First-principles data

DFT-r2SCAN run on tetragonal ScRuIr2B (space group P4/mmm) finished: plasma energy = 4.12 eV, Fermi-surface rms average of v_F = 5.71 ×10⁵ m/s, resistivity–mean free path product (ρλ) = 16.8 ×10⁻¹⁶ Ω m², lowest free-carrier plasma energy = 3.78 eV, ħω_p (max) = 4.71 eV, ρ × λ (best axis) = 13.3 ×10⁻¹⁶ Ω m²
DFT-r2SCAN run on monoclinic SrMgZn (space group P21/c) finished: plasma energy = 3.21 eV, Fermi-surface rms average of v_F = 4.20 ×10⁵ m/s, resistivity–mean free path product (ρλ) = 21.8 ×10⁻¹⁶ Ω m², lowest free-carrier plasma energy = 2.66 eV, ħω_p (max) = 3.78 eV, ρ × λ (best axis) = 16.6 ×10⁻¹⁶ Ω m²
DFT-r2SCAN run on Co2CuGe2 (space group Pmma) finished: plasma energy = 4.72 eV, Fermi-surface rms average of v_F = 5.12 ×10⁵ m/s, resistivity–mean free path product (ρλ) = 11.7 ×10⁻¹⁶ Ω m², lowest free-carrier plasma energy = 3.03 eV, ħω_p (max) = 6.41 eV, ρ × λ (best axis) = 6.52 ×10⁻¹⁶ Ω m²
DFT-r2SCAN run on Ta3Cr8Ga (space group P3m1) finished: plasma energy = 2.79 eV, Fermi-surface rms average of v_F = 2.81 ×10⁵ m/s, resistivity–mean free path product (ρλ) = 19.4 ×10⁻¹⁶ Ω m², lowest free-carrier plasma energy = 2.26 eV, ħω_p (max) = 3.02 eV, ρ × λ (best axis) = 17.7 ×10⁻¹⁶ Ω m²
DFT-r2SCAN run on orthorhombic PtSi2 (space group Cmce) finished: plasma energy = 4.35 eV, Fermi-surface rms average of v_F = 7.15 ×10⁵ m/s, resistivity–mean free path product (ρλ) = 19.8 ×10⁻¹⁶ Ω m², lowest free-carrier plasma energy = 3.45 eV, ħω_p (max) = 4.84 eV, ρ × λ (best axis) = 17.0 ×10⁻¹⁶ Ω m²
DFT-r2SCAN run on Sr4RhAg3 (space group Pmm2) finished: plasma energy = 3.24 eV, Fermi-surface rms average of v_F = 4.69 ×10⁵ m/s, resistivity–mean free path product (ρλ) = 24.3 ×10⁻¹⁶ Ω m², lowest free-carrier plasma energy = 2.48 eV, ħω_p (max) = 4.01 eV, ρ × λ (best axis) = 16.8 ×10⁻¹⁶ Ω m²
DFT-r2SCAN run on tetragonal SrIrPdGa2 (space group P4/nmm) finished: plasma energy = 4.28 eV, Fermi-surface rms average of v_F = 5.80 ×10⁵ m/s, resistivity–mean free path product (ρλ) = 16.4 ×10⁻¹⁶ Ω m², lowest free-carrier plasma energy = 2.84 eV, ħω_p (max) = 4.84 eV, ρ × λ (best axis) = 13.0 ×10⁻¹⁶ Ω m²
r2SCAN+U run on orthorhombic DyNiO3 finished: plasma energy = 2.10 eV, Fermi-surface rms average of v_F = 3.79 ×10⁵ m/s, resistivity–mean free path product (ρλ) = 44.9 ×10⁻¹⁶ Ω m², lowest free-carrier plasma energy = 1.96 eV, ħω_p (max) = 2.19 eV, ρ × λ (best axis) = 39.3 ×10⁻¹⁶ Ω m²
DFT-r2SCAN run on orthorhombic Y3Mg9Rh2 (space group Immm) finished: plasma energy = 2.98 eV, Fermi-surface rms average of v_F = 3.45 ×10⁵ m/s, resistivity–mean free path product (ρλ) = 21.0 ×10⁻¹⁶ Ω m², lowest free-carrier plasma energy = 2.81 eV, ħω_p (max) = 3.11 eV, ρ × λ (best axis) = 19.3 ×10⁻¹⁶ Ω m²
DFT-r2SCAN run on orthorhombic Mo2Ir5Pd (space group Amm2) finished: plasma energy = 4.18 eV, Fermi-surface rms average of v_F = 3.78 ×10⁵ m/s, resistivity–mean free path product (ρλ) = 11.9 ×10⁻¹⁶ Ω m², lowest free-carrier plasma energy = 3.56 eV, ħω_p (max) = 4.65 eV, ρ × λ (best axis) = 10.2 ×10⁻¹⁶ Ω m²
DFT-r2SCAN run on triclinic VRu2Ir (space group P1) finished: plasma energy = 4.07 eV, Fermi-surface rms average of v_F = 3.43 ×10⁵ m/s, resistivity–mean free path product (ρλ) = 11.5 ×10⁻¹⁶ Ω m², lowest free-carrier plasma energy = 3.63 eV, ħω_p (max) = 4.49 eV, ρ × λ (best axis) = 9.94 ×10⁻¹⁶ Ω m²
r2SCAN+rVV10 run on GdCCl (space group C2/m) finished: plasma energy = 2.51 eV, Fermi-surface rms average of v_F = 4.35 ×10⁵ m/s, resistivity–mean free path product (ρλ) = 36.1 ×10⁻¹⁶ Ω m², lowest free-carrier plasma energy = 0.34 eV, ħω_p (max) = 3.09 eV, ρ × λ (best axis) = 23.7 ×10⁻¹⁶ Ω m²